[r2SCAN+rVV10] Fd-3m MgAl2O4(110) on F-43m GaAs(110): work of separation = 1.12 J/m², shortest distance across = 1.94 Å, interface dipole = -1.21 eV